Formula & Space group & Case & Theory & Remark & Result & experiment \\
\hline
Cr3Te4 & C2/m & - & r²SCAN+rVV10 & - & net spin moment 1.43 μB per atom & saturation moment per atom = 0.986 μB (monoclinic) \\
cubic AgLaMg2 & F-43m & neutral Mg_La center, supercell of 64 atoms & r2SCAN & - & average outward displacement of the defect's nearest neighbors -0.334 Å; largest displacement of a host atom 0.342 Å & - \\
orthorhombic CaCl2 & Pnnm & - & r²SCAN+rVV10 & - & distance to the convex hull 10 meV/atom; E_coh per atom 4.41 eV per atom; mass per unit volume 2.24 g/cm3 & cohesive energy = 291.5 kcal/mol, density = 2.15 g/cm³ (given as specific gravity) \\
a-AlLuO3 gate dielectric on SiGe & - & - & r2SCAN & a learned potential made the glass; this method failed its lab check & ρ (insulator) 6.543 g/cm3; optical permittivity of the dielectric 3.216 & - \\